DFT-r2SCAN predicts that Li2CdGe (Fm-3m, cubic) has a bulk modulus of 45 GPa.
DFT-r2SCAN predicts that the (110) surface of L12 Mg3In (terminated by 2 Mg over MgIn and, on the other side, terminated by MgIn over 2 Mg) has an average surface energy of 0.75 J/m² and an average of the principal surface stresses (mean of both faces, tension positive) of 1.0 N/m.